According to r2SCAN+rVV10, C$_{20}$H$_{14}$F$_{2}$N$_{2}$ in P2$_{1}$/c, No. 14 has a distance between the nearest carbon and hydrogen atoms of 1.08 Å, a distance between the nearest carbon and nitrogen atoms of 1.28 Å, a distance between the nearest carbon and fluorine atoms of 1.35 Å and a C–C nearest-neighbor distance of 1.38 Å.
At the r2SCAN level, CuSb(PO$_{4}$)$_{2}$ in P2$_{1}$/m, No. 11 shows an enthalpy of formation of -1.80 eV per atom.
According to r2SCAN, Mg4InGa in C2/m has a bandwidth of hyperbolic dispersion of 0.00 eV and a mean imaginary part of the interband dielectric function from 800 to 2500 nm of 51.
According to r2SCAN with spin–orbit coupling, Li$_{3}$AuSe$_{2}$ in Ibam, No. 72 has a hole-band spin splitting of 0.00 meV, a spin-splitting coefficient α$_{VB}$ of 0.00 eV Å, a conduction band spin-splitting energy of 0.00 meV and a conduction-band spin-splitting coefficient α of 0.00 eV Å.
According to r2SCAN, Y$_{4}$Ir$_{3}$Ag in R$\bar{3}$m, No. 166 has an interband imaginary permittivity ε″ at 3 eV of 8.8 and an interband imaginary permittivity ε″ at 5 eV of 10.
At the r2SCAN level, TiW in P2$_{1}$/m, No. 11 shows a Ti-site V$_{zz}$ of 1.60 ×10²¹ V/m², an EFG asymmetry parameter η at the Ti site of 0.97, a magnitude of the Ti quadrupole coupling constant of 9.54 MHz, a highest-frequency Ti NQR line of 1.84 MHz, a W-site V$_{zz}$ of 9.07 ×10²¹ V/m² and an EFG asymmetry parameter η at the W site of 0.36.
At the r2SCAN+rVV10 level, a hcp Er(0001)/hexagonal AlN(0001)B stack, lattice match 2 shows a shortest interatomic distance across the interface of 2.41 Å and an interfacial dipole shift of 0.985 eV.
According to r2SCAN+rVV10, RbCaCuCl$_{4}$ in P2$_{1}$/m, No. 11 has an effective mass of electrons of 0.46 m_0.
According to HSE06, Se$_\text{As}$ in BaAgAs in P6$_{3}$/mmc, No. 194 has a (+1/0) donor level above the valence band of 0.69 eV and a (+1/0) donor level below the conduction band of 0.00 eV.
According to r2SCAN, HfTi$_{4}$N$_{4}$ in I4/m, No. 87 has a ρλ figure of merit along the worst transport axis of 13.5 ×10⁻¹⁶ Ω m².
At the r2SCAN with spin–orbit coupling level, electron transport in barium dititanate in C2/m, No. 12 shows an absolute Seebeck coefficient S(T = 900 K) at doping level N = 1e+18 cm⁻³ of -653 μV K⁻¹, an absolute Seebeck coefficient S(T = 900 K) at doping level N = 1e+19 cm⁻³ of -456 μV K⁻¹, an absolute Seebeck coefficient S(T = 900 K) at doping level N = 1e+20 cm⁻³ of -262 μV K⁻¹ and an absolute Seebeck coefficient S(T = 900 K) at doping level N = 1e+21 cm⁻³ of -101 μV K⁻¹.
According to HSE06 with spin–orbit coupling, electron transport in BaGaF$_{5}$ in P2$_{1}$2$_{1}$2$_{1}$, No. 19 has an absolute Seebeck coefficient S(T = 300 K) at doping level N = 1e+18 cm⁻³ of -419 μV K⁻¹, an absolute Seebeck coefficient S(T = 300 K) at doping level N = 1e+19 cm⁻³ of -226 μV K⁻¹ and an absolute Seebeck coefficient S(T = 300 K) at doping level N = 1e+20 cm⁻³ of -77 μV K⁻¹.
According to r2SCAN+rVV10 shifted to the HSE06 gap, Cs$_{2}$Mg(SCN)$_{4}$·2H$_{2}$O in C2/c, No. 15 has an energy at which direct absorption first reaches 1 per micrometre of 5.15 eV, a computed energy difference ΔE (absorption onset minus band gap) of 0.04 eV, an energy at which direct absorption first reaches 10 per micrometre of 5.55 eV, a direct absorption coefficient at 589 nm of 0.00 per μm and a theoretical maximum power conversion efficiency of a 0.5 μm thick solar cell from direct absorption of 0.0 %.
According to r2SCAN, Nb3Ru in Immm has a theoretical density of 9.396 g/cm³, a mean nearest-neighbour (NN) spacing of 2.778 Å, a cell parameter a of 3.220 Å, a length of lattice vector b of 4.542 Å, a lattice constant c of 9.178 Å and a shortest Ru nearest-neighbor distance of 2.776 Å.
At the r2SCAN level, Fe$_{3}$Co$_{5}$ in Fmmm, No. 69 shows an average Bader volume of Fe of 11.0 Å^3 and an average Bader volume of Co of 11.5 Å^3.
At the r2SCAN+rVV10 shifted to the HSE06 gap level, Cs4BeH6 in Cm shows a refractive index in the long-wavelength limit of 1.70, a high-frequency dielectric constant ε$_{∞}$ of 2.90, a n(589 nm) of 1.75, a long-wavelength refractive-index anisotropy of 0.014, a birefringence at a wavelength of 589 nm of 0.019 and a V-number of 20.
At the r2SCAN+U level, Pb2ZnNpO6 in P21/c shows an average Bader volume of Pb of 20.2 Å^3, an average Bader volume of Zn of 8.9 Å^3, an average Bader volume of Np of 13.5 Å^3 and an average Bader volume of O of 12.8 Å^3.
At the r2SCAN+U level, AlCrF6 in R-3 shows a G of 56 GPa and a tensile modulus of 117 GPa.
At the r2SCAN level, Ba$_{3}$Tm$_{2}$OsO$_{9}$ in P$\bar{3}$m1, No. 164 (remark: 4f levels left out) shows a N(E$_{F}$) with SOC of 0.19 per eV per atom.
At the PBEsol level, YbNi2As2 in I4/mmm (+1% biaxial strain in the (100) plane) shows a computed E$_{g}$ of 0.00 eV.
At the r2SCAN+U shifted to the HSE06 gap level, titanium(III) oxyfluoride in P4$_{1}$2$_{1}$2, No. 92 shows a computed energy difference ΔE (absorption onset minus band gap) of 0.22 eV, an energy at which direct absorption first reaches 10 per micrometre of 4.45 eV, a direct absorption coefficient at 589 nm of 0.00 per μm and a theoretical maximum power conversion efficiency of a 0.5 μm thick solar cell from direct absorption of 6.7 %.
According to r2SCAN+U, huntite-type samarium ferroborate has an energy separation to the next valence band of the same spin of 0.18 eV.
According to r2SCAN with spin–orbit coupling, electron transport in Sr$_{2}$Pb in Pnma, No. 62 (remark: The undoped crystal's own electrons and holes change the coefficient by 10 μV/K or more up to 10¹⁸ per cm³ at 600 K and up to 10¹⁹ at 900 K, and the second set's often at heavier doping and lower temperature too. Those values hang on the gap, and on giving electrons and holes the same relaxation time. r2SCAN usually makes a gap too narrow. HSE06 gives these bands a gap of 0.12 eV) has an absolute Seebeck coefficient S(T = 600 K) at doping level N = 1e+18 cm⁻³ of -267 μV K⁻¹, an absolute Seebeck coefficient S(T = 600 K) at doping level N = 1e+19 cm⁻³ of -266 μV K⁻¹, an absolute Seebeck coefficient S(T = 600 K) at doping level N = 1e+20 cm⁻³ of -149 μV K⁻¹ and an absolute Seebeck coefficient S(T = 600 K) at doping level N = 1e+21 cm⁻³ of -72 μV K⁻¹.
According to r2SCAN, a (11$\bar{2}$0)-oriented surface of BaSbAs in P3m1, No. 156 (14.4 Å slab) has a computed E$_{g}$ of 0.00 eV.
According to r2SCAN with spin–orbit coupling, Ba2YTaO6 in Fm-3m has a hole-band spin splitting of 0.00 meV, a spin-splitting coefficient α$_{VB}$ of 0.00 eV Å, a CB split-off energy of 0.23 eV, a conduction band spin-splitting energy of 0.00 meV and a conduction-band spin-splitting coefficient α of 0.00 eV Å.
At the r2SCAN level, ordered PbS$_{0.25}$Te$_{0.75}$ in R$\bar{3}$m, No. 166 shows a cell parameter a of 4.521 Å, a lattice constant c of 44.23 Å, a theoretical density of 7.913 g/cm³ and a mean nearest-neighbour (NN) spacing of 3.171 Å.
According to r2SCAN+rVV10, C12H8MoN2O4Zn in P21/m (remark: elastically unstable) has a theoretical density of 2.36 g/cm³.
According to r2SCAN+rVV10, a-Al$_{2}$O$_{3}$-SiO$_{2}$-La$_{2}$O$_{3}$ (29.1 mol% SiO$_{2}$ and 13.7 mol% La$_{2}$O$_{3}$, balance Al$_{2}$O$_{3}$) (remark: a learned potential made the glass) has an average Born effective charge of Al of 2.73 e, an average Born effective charge of La of 3.95 e, an average Born effective charge of O of -1.89 e and an average Born effective charge of Si of 3.14 e.
At the r2SCAN level, the (0001) surface of ZnWN2 in R3m (another cut) shows a surface energy γ of 1.96 J m-2.
According to DD-RSH-CAM, Mo$_\text{V}$ in gallium vanadate in C2/m, No. 12 (remark: further charges may be stable) has a (+1/0) donor level above the valence band of 2.58 eV and a (+1/0) donor level below the conduction band of 2.25 eV.
At the r2SCAN and r2SCAN+rVV10 level, PtP$_{2}$O$_{6}$F$_{2}$ in P$\bar{3}$, No. 147 shows a maximum polar LO phonon wavenumber of 1187 1/cm.
According to r2SCAN shifted to the HSE06 gap with spin–orbit coupling, Pb$_{3}$SnBr$_{8}$ in R$\bar{3}$m, No. 166 has a computed energy difference ΔE (absorption onset minus band gap) of 0.44 eV, an energy at which direct absorption first reaches 10 per micrometre of 3.61 eV, a direct absorption coefficient at 589 nm of 0.00 per μm and a theoretical maximum power conversion efficiency of a 0.5 μm thick solar cell from direct absorption of 7.3 %.